Computed values

Within Boltzmann equation in r2SCAN+rVV10, Cs4HgP2 (R-3m, no. 166) (temperature: 300) is found to have a mean lattice thermal conductivity in r2SCAN with dispersion forces at 300 K of 0.76 W/(m K).